Calculated properties

Calculations on BePtGe (F-43m) with r2SCAN meta-GGA yield a net magnetic moment per f.u. of 0.00 μB.
Calculations on Hf$_{3}$HgBa$_{16}$O$_{24}$ (P-1) with r2SCAN0 yield a net magnetic moment per f.u. of 0.00 μB.
Calculations on Cu$_{2}$MgSc (Fm-3m) with r2SCAN meta-GGA yield a net magnetic moment per f.u. of 0.00 μB.
Calculations on CoZnF$_{6}$ (P-31c) with r2SCAN+U yield a net magnetic moment per f.u. of 0.00 μB.
Calculations on HgCd2Te2Se (Cmc21) with r2SCAN+rVV10 yield a net magnetic moment per f.u. of 0.00 μB.
With AM05, we obtain for Ta4VS8 (Cm) (remark: another spin order may be lower) a net magnetic moment per f.u. of 2.43 μB.
With r2SCAN+U+rVV10, we obtain for VCaRbBr$_{6}$ (P312) a net magnetic moment per f.u. of 2.00 μB.
With DFT (PBEsol), we obtain for AgMoCl$_{6}$ (R-3) a net magnetic moment per f.u. of 1.00 μB.